Calculated properties

| Crystal | Symmetry | Theory | Result |
|---|---|---|---|
| TiAuSi2 | Cmcm | DFT (r2SCAN) | plasma energy 3.63 eV; root-mean-square Fermi velocity 4.15 ×10⁵ m/s; electrical resistivity times electron MFP 18.8 ×10⁻¹⁶ Ω m²; minimum plasma frequency 2.97 eV; maximum Drude plasma frequency 4.06 eV; product of resistivity and electron mean free path along the most favourable axis 16.0 ×10⁻¹⁶ Ω m² |
| ScHf5N5 | C2/m | DFT (r2SCAN) | plasma energy 4.10 eV; root-mean-square Fermi velocity 4.76 ×10⁵ m/s; electrical resistivity times electron MFP 16.2 ×10⁻¹⁶ Ω m²; minimum plasma frequency 3.82 eV; maximum Drude plasma frequency 4.40 eV; product of resistivity and electron mean free path along the most favourable axis 14.7 ×10⁻¹⁶ Ω m² |
| monoclinic C1 Sc3 Se2 | C2/m, no. 12 | DFT (r2SCAN) | plasma energy 3.31 eV; root-mean-square Fermi velocity 4.50 ×10⁵ m/s; electrical resistivity times electron MFP 21.1 ×10⁻¹⁶ Ω m²; minimum plasma frequency 2.39 eV; maximum Drude plasma frequency 3.74 eV; product of resistivity and electron mean free path along the most favourable axis 16.8 ×10⁻¹⁶ Ω m² |
| tetragonal Ga1 Mo1 Rh6 | P4/mmm, no. 123 | DFT (r2SCAN) | plasma energy 4.76 eV; root-mean-square Fermi velocity 4.19 ×10⁵ m/s; electrical resistivity times electron MFP 10.0 ×10⁻¹⁶ Ω m²; minimum plasma frequency 3.82 eV; maximum Drude plasma frequency 5.17 eV; product of resistivity and electron mean free path along the most favourable axis 8.44 ×10⁻¹⁶ Ω m² |
| tetragonal Mo1 Rh6 Ta1 | P4/mmm, no. 123 | DFT (r2SCAN) | plasma energy 5.23 eV; root-mean-square Fermi velocity 5.15 ×10⁵ m/s; electrical resistivity times electron MFP 9.85 ×10⁻¹⁶ Ω m²; minimum plasma frequency 5.01 eV; maximum Drude plasma frequency 5.33 eV; product of resistivity and electron mean free path along the most favourable axis 9.58 ×10⁻¹⁶ Ω m² |
| tetragonal Ag9 Pd2 Pt1 | P4/mmm, no. 123 | DFT (r2SCAN) | plasma energy 6.80 eV; root-mean-square Fermi velocity 9.77 ×10⁵ m/s; electrical resistivity times electron MFP 11.2 ×10⁻¹⁶ Ω m²; minimum plasma frequency 6.75 eV; maximum Drude plasma frequency 6.90 eV; product of resistivity and electron mean free path along the most favourable axis 10.8 ×10⁻¹⁶ Ω m² |
| rhombohedral La8 P3 S4 Se1 | R-3m, no. 166 | r2SCAN+rVV10 | plasma energy 3.96 eV; root-mean-square Fermi velocity 6.22 ×10⁵ m/s; electrical resistivity times electron MFP 20.5 ×10⁻¹⁶ Ω m²; minimum plasma frequency 3.88 eV; maximum Drude plasma frequency 4.13 eV; product of resistivity and electron mean free path along the most favourable axis 19.3 ×10⁻¹⁶ Ω m² |
| BaLa5Ag6 | Cmmm | DFT (r2SCAN) | plasma energy 4.10 eV; root-mean-square Fermi velocity 4.87 ×10⁵ m/s; electrical resistivity times electron MFP 14.8 ×10⁻¹⁶ Ω m²; minimum plasma frequency 3.60 eV; maximum Drude plasma frequency 4.48 eV; product of resistivity and electron mean free path along the most favourable axis 12.6 ×10⁻¹⁶ Ω m² |
| MgPt5Au2 | I4/mmm | DFT (r2SCAN) | plasma energy 4.06 eV; root-mean-square Fermi velocity 3.41 ×10⁵ m/s; electrical resistivity times electron MFP 12.9 ×10⁻¹⁶ Ω m²; minimum plasma frequency 2.91 eV; maximum Drude plasma frequency 4.53 eV; product of resistivity and electron mean free path along the most favourable axis 10.1 ×10⁻¹⁶ Ω m² |
| Ca3Ni8Ga | R3m | DFT (r2SCAN) | plasma energy 2.29 eV; root-mean-square Fermi velocity 2.29 ×10⁵ m/s; electrical resistivity times electron MFP 23.7 ×10⁻¹⁶ Ω m²; minimum plasma frequency 1.74 eV; maximum Drude plasma frequency 2.52 eV; product of resistivity and electron mean free path along the most favourable axis 20.1 ×10⁻¹⁶ Ω m² |
| orthorhombic Al5 Ba2 Zn1 | Cmcm, no. 63 | DFT (r2SCAN) | plasma energy 2.65 eV; root-mean-square Fermi velocity 3.89 ×10⁵ m/s; electrical resistivity times electron MFP 29.4 ×10⁻¹⁶ Ω m²; minimum plasma frequency 2.21 eV; maximum Drude plasma frequency 2.95 eV; product of resistivity and electron mean free path along the most favourable axis 24.2 ×10⁻¹⁶ Ω m² |
| quaternary Heusler VFeCoAl | F-43m, no. 216 | DFT (r2SCAN) | plasma energy 3.47 eV; root-mean-square Fermi velocity 3.98 ×10⁵ m/s; electrical resistivity times electron MFP 17.0 ×10⁻¹⁶ Ω m² |
| monoclinic Hf1 Ni2 Ti1 | P21/m, no. 11 | DFT (r2SCAN) | plasma energy 3.29 eV; root-mean-square Fermi velocity 3.12 ×10⁵ m/s; electrical resistivity times electron MFP 15.4 ×10⁻¹⁶ Ω m²; minimum plasma frequency 2.99 eV; maximum Drude plasma frequency 3.73 eV; product of resistivity and electron mean free path along the most favourable axis 12.5 ×10⁻¹⁶ Ω m² |
| tetragonal Ni15 Pd1 Ti4 | P4/mmm, no. 123 | DFT (r2SCAN) | plasma energy 2.78 eV; root-mean-square Fermi velocity 2.47 ×10⁵ m/s; electrical resistivity times electron MFP 20.7 ×10⁻¹⁶ Ω m²; minimum plasma frequency 1.80 eV; maximum Drude plasma frequency 3.15 eV; product of resistivity and electron mean free path along the most favourable axis 15.4 ×10⁻¹⁶ Ω m² |
| cubic Ag1 In7 | Fm-3m, no. 225 | DFT (r2SCAN) | plasma energy 8.64 eV; root-mean-square Fermi velocity 13.3 ×10⁵ m/s; electrical resistivity times electron MFP 9.17 ×10⁻¹⁶ Ω m² |
| monoclinic Am5 Ce1 N6 | C2/m, no. 12 | DFT (r2SCAN) | plasma energy 1.36 eV; root-mean-square Fermi velocity 1.31 ×10⁵ m/s; electrical resistivity times electron MFP 37.7 ×10⁻¹⁶ Ω m²; minimum plasma frequency 1.27 eV; maximum Drude plasma frequency 1.44 eV; product of resistivity and electron mean free path along the most favourable axis 35.2 ×10⁻¹⁶ Ω m² |